Simulation summary

r2SCAN+rVV10 run on monoclinic PuLi2Rb2Te4 (space group C2/m) finished: unit cell volume (Z = 2) = 597.8 Å³
LDA run on cubic Pb4Te3Se (space group P-43m) finished: volume of the conventional unit cell = 346.9 Å³, number of formula units Z = 1
r2SCAN+rVV10 run on SrSnF6 (space group R-3) finished: unit cell volume (hexagonal axes, Z = 3) = 387.6 Å³
MS-B86bl run on hexagonal RuMn5 (space group P-62m) finished: unit cell volume = 65.47 Å³, number of atoms in the cell = 6
r2SCAN+rVV10 run on monoclinic IrSnTeSe6 (space group P2/m) finished: unit cell volume (Z = 2) = 444.2 Å³, volume per atom = 24.68 Å³
r2SCAN+SOC run on orthorhombic PdK2Te2 (space group Cmc21) finished: unit-cell volume = 675.1 Å³, number of atoms in the cell = 20
rVV10 run on α-Cs3Sb2Cl9 (space group P321) finished: unit cell volume = 452.1 Å³, number of atoms in the cell = 14
PBEsol run on orthorhombic SnGa2Sr3Ge (space group Imm2) finished: unit cell volume (14 atoms) = 396.8 Å³